DFT results

With MACE-MPA-0 (machine-learned potential), we obtain for Hf₂CrMn₃ (No. 166) (+1.5% uniaxial strain along [1-100], other dimensions held) a strain-induced change in total energy of 2.893 meV atom⁻¹ and a uniaxial stress (+ tensile, − compressive) of 4.247 GPa.
With r2SCAN + SOC, we obtain for VO(PO₄) (No. 129) a magnitude of the valence-band spin splitting of 0.00 meV, a VB spin-splitting coefficient α of 0.00 eV Å, a conduction-band spin splitting of 0.00 meV and a spin-splitting coefficient α for conduction electrons of 0.00 eV Å.
Calculations on PbHfO3/SrSnO3 on SrSnO3(001) with a dielectric-dependent hybrid + SOC (remark: this method failed a lab check: barrier for electrons) yield a conduction band offset of the second layer with respect to the first layer of -0.614 eV.
With DFT-r2SCAN, we obtain for ThMn₂Si₂ (No. 139) an elastic shear modulus of 78.3 GPa, a Young's modulus of 188 GPa, a Poisson coefficient of 0.20, a density of 7.49 g cm⁻³, a modulus of hydrostatic compression of 105 GPa and a universal elastic anisotropy (AU) of 0.15.
Calculations on AgAuCu₄ (No. 12) (-1% uniaxial strain along [010]) with DFT-PBEsol yield a mean atomic volume of 13 Å^3/atom.
With DFT-HSE06, we obtain for a (101)-oriented surface of Rb₂RuO₄ (No. 62) (outermost layer 2 O, subsurface Rb, from the bulk band edges) a surface ionization potential (IP) of 5.1 eV.
With optB86b-vdW, we obtain for Bi₂SSe₂ (No. 166) a mean atomic volume of 28 Å^3/atom.
Calculations on MoPt2-type CrNi₂ with DFT-r2SCAN yield a largest atom-resolved magnetic moment of 2.39 μ_B, a magnetization of 0.00 T, a Fermi-level spin polarization magnitude of 0.00 % and a magnetic energy difference ΔE = E_other − EFM (lowest-energy other order) of -291 meV per magnetic atom.
With r2SCAN shifted to the HSE06 gap, we obtain for LuAl3C3 (P63/mmc) a refractive index extrapolated to infinite wavelength of 2.99, a high-frequency relative permittivity of 8.93, a 589 nm refractive index of 3.59, a long-wavelength birefringence of 0.116, a birefringence (λ = 589 nm) of 0.101 and a photon energy hν at the 1 per micron onset of direct absorption of 2.01 eV.
With r2SCAN's bands fitted to HSE06's (with spin-orbit coupling), we obtain for Ga₂SbP (No. 122) a band-gap energy of the bands employed, from HSE06 with spin-orbit coupling (SOC) of 1.51 eV.
Calculations on KNi3AlSi3O10(OH)2 (P1) with r2SCAN+U yield a valence-band effective DOS at room temperature of 1.8e+20 cm^-3, an E(VB) − E(VB−1) in the spin channel of the valence-band maximum of 0.00 eV and a ΔE to VB top of opposite spin of 0.80 eV.
With DFT-r2SCAN, we obtain for CaMn2O5 (Pmmn) (+2% uniaxial strain along [001]) (remark: doubtful) a computed minimum direct band gap of 1.021 eV.
Calculations on Sr0.5Ca0.5TiO3/PbHf0.5Ti0.5O3 on AgNbO3(001) with a dielectric-dependent hybrid + SOC (remark: this method failed a lab check: barrier for electrons) yield a conduction band offset of the second layer with respect to the first layer of 0.455 eV.
Calculations on Na5AgGe2S7 (C2/c) with DFT-r2SCAN yield a constant-volume specific heat capacity at 298 K of 0.582 J/g·K.
Calculations on CsKInBi (No. 160) (at 0.5 GPa) with DFT-HSE06 yield a relative volume variation of -4.580 %.
With HSE06 + SOC, we obtain for electrons in ScGaF6 (Fm-3m) a peak thermoelectric power factor per relaxation time at room temperature of 11 ×10¹⁰ W/(m K² s).
With r2SCAN+rVV10, we obtain for Na₂Cu₂PuTe₄ (No. 12) a dNN(Cu–Te) of 2.63 Å, a dNN(Pu–Te) of 3.04 Å and a dNN(Na–Te) of 3.22 Å.
With DD-r2SCANH, we obtain for In₃AlO₆ (No. 187) (-0.8% uniaxial strain along [11-20]) a computed minimum direct band gap of 4.078 eV.
Calculations on Sc5Co4Rh (P4/mmm) with DFT-r2SCAN yield a reflectance at 450 nm of 46 %, a reflectance at 550 nm of 46 %, a reflectance at 633 nm of 46 % and a reflectance at 650 nm of 47 %.
Calculations on Ca₂Cu₂Ga (No. 71) with DFT-r2SCAN yield a ħω_p of 4.5 eV, a root-mean-square Fermi velocity of 0.62 ×10⁶ m/s, a Fermi-level density of states g(EF) summed over spin of 0.40 per eV per atom, an electron–phonon mass-enhancement parameter λ of 0.32, an electron-phonon coupling parameter for transport of 0.33 and a λtr-weighted median phonon energy of 13 meV.
Calculations on a (001)-oriented surface of Rb₂SrSnTe₄ (No. 121) (19.9 Å film) with DFT-r2SCAN yield a surface ionization potential (IP) of 5.4 eV.
Calculations on In₂AlP₃ (No. 119) (at 600 K) with DFT-r2SCAN yield a third-order force as a percentage of the second-order force for classical thermal displacements of 23, a four-phonon share of heat-carrying phonon scattering in per cent of 20 and a percentage contribution of tunneling to thermal conductivity of 1.
With r2SCAN+U, we obtain for RbFeScF6 (C2) an E_hull of 46 meV atom⁻¹ and a density of 3.14 g cm⁻³.
Calculations on Tl₂CaO₄ (No. 63) with DFT-r2SCAN (remark: has imaginary modes; without LO-TO splitting) yield a highest Γ-point phonon frequency of 561 cm⁻¹.